Calculated properties

## CaCu5-type LaCu5 [P6/mmm]
r2SCAN results
R at λ = 450 nm: 46 %
R at λ = 550 nm: 51 %
R at λ = 633 nm: 60 %
R at λ = 650 nm: 64 %

## Hf$_2$PdGa [P4/mmm, No. 123]
r2SCAN results
R at λ = 450 nm: 48 %
R at λ = 550 nm: 53 %
R at λ = 633 nm: 53 %
R at λ = 650 nm: 54 %

## NiRu3Ga4 [Pmmm]
r2SCAN results
R at λ = 450 nm: 45 %
R at λ = 550 nm: 47 %
R at λ = 633 nm: 46 %
R at λ = 650 nm: 47 %

## CoNiCuAl [F$\bar{4}$3m, No. 216]
r2SCAN results
R at λ = 450 nm: 52 %
R at λ = 550 nm: 62 %
R at λ = 633 nm: 66 %
R at λ = 650 nm: 67 %

## Fe$_3$Rh$_4$In [P4/mmm, No. 123]
r2SCAN results
R at λ = 450 nm: 59 %
R at λ = 550 nm: 56 %
R at λ = 633 nm: 56 %
R at λ = 650 nm: 55 %

## ScTi$_4$Rh$_5$ [P4/mmm, No. 123]
r2SCAN results
R at λ = 450 nm: 46 %
R at λ = 550 nm: 43 %
R at λ = 633 nm: 47 %
R at λ = 650 nm: 48 %

## Sr2AuN [Cmcm]
r2SCAN results
R at λ = 450 nm: 32 %
R at λ = 550 nm: 39 %
R at λ = 633 nm: 45 %
R at λ = 650 nm: 43 %

## La2Ni3PdGa2 [P3m1]
r2SCAN results
R at λ = 450 nm: 49 %
R at λ = 550 nm: 55 %
R at λ = 633 nm: 54 %
R at λ = 650 nm: 52 %

## TiMoP$_2$ [Imm2, No. 44]
r2SCAN results
R at λ = 450 nm: 48 %
R at λ = 550 nm: 54 %
R at λ = 633 nm: 54 %
R at λ = 650 nm: 54 %

## Ba$_2$Sr$_2$PdAu$_2$ [C2/m, No. 12]
r2SCAN results
R at λ = 450 nm: 26 %
R at λ = 550 nm: 50 %
R at λ = 633 nm: 52 %
R at λ = 650 nm: 52 %

## Zn$_2$GaAl$_9$ [P4/mmm, No. 123]
r2SCAN results
R at λ = 450 nm: 90 %
R at λ = 550 nm: 88 %
R at λ = 633 nm: 85 %
R at λ = 650 nm: 83 %

## Pd$_3$Pt$_2$Au [P4/mmm, No. 123]
r2SCAN results
R at λ = 450 nm: 66 %
R at λ = 550 nm: 70 %
R at λ = 633 nm: 74 %
R at λ = 650 nm: 74 %

## YMg$_5$Pd$_6$ [P2/m, No. 10]
r2SCAN results
R at λ = 450 nm: 49 %
R at λ = 550 nm: 63 %
R at λ = 633 nm: 68 %
R at λ = 650 nm: 68 %

## Ni5RhIn3Sn3 [Pmm2]
r2SCAN results
R at λ = 450 nm: 39 %
R at λ = 550 nm: 50 %
R at λ = 633 nm: 62 %
R at λ = 650 nm: 64 %

## CaRu2Al2B [P4/mmm]
r2SCAN results
R at λ = 450 nm: 41 %
R at λ = 550 nm: 34 %
R at λ = 633 nm: 39 %
R at λ = 650 nm: 40 %

## V4GaC2Sb [P-6m2]
r2SCAN results
R at λ = 450 nm: 47 %
R at λ = 550 nm: 58 %
R at λ = 633 nm: 53 %
R at λ = 650 nm: 54 %

## MgNi$_2$Ga$_3$ [Cmcm, No. 63]
r2SCAN results
R at λ = 450 nm: 48 %
R at λ = 550 nm: 51 %
R at λ = 633 nm: 56 %
R at λ = 650 nm: 58 %

## Lu$_3$Be$_2$Si$_4$ [C2/m, No. 12]
r2SCAN results
R at λ = 450 nm: 53 %
R at λ = 550 nm: 56 %
R at λ = 633 nm: 52 %
R at λ = 650 nm: 52 %

## HfTiNiRh [F$\bar{4}$3m, No. 216]
r2SCAN results
R at λ = 450 nm: 42 %
R at λ = 550 nm: 34 %
R at λ = 633 nm: 38 %
R at λ = 650 nm: 43 %

## La$_2$ScPt$_3$Ga$_4$ [P$\bar{4}$m2, No. 115]
r2SCAN results
R at λ = 450 nm: 47 %
R at λ = 550 nm: 51 %
R at λ = 633 nm: 59 %
R at λ = 650 nm: 58 %

## TaV$_2$Au$_2$ [I4/mmm, No. 139]
r2SCAN results
R at λ = 450 nm: 58 %
R at λ = 550 nm: 57 %
R at λ = 633 nm: 56 %
R at λ = 650 nm: 56 %

## La$_2$Ir$_5$Zn$_5$ [Pmmm, No. 47]
r2SCAN results
R at λ = 450 nm: 51 %
R at λ = 550 nm: 59 %
R at λ = 633 nm: 63 %
R at λ = 650 nm: 64 %

## CaScBi [I4/mmm, No. 139]
r²SCAN+rVV10 results
R at λ = 450 nm: 41 %
R at λ = 550 nm: 36 %
R at λ = 633 nm: 30 %
R at λ = 650 nm: 28 %

## SrRhBN [P4/nmm, No. 129]
r2SCAN results
R at λ = 450 nm: 42 %
R at λ = 550 nm: 45 %
R at λ = 633 nm: 47 %
R at λ = 650 nm: 47 %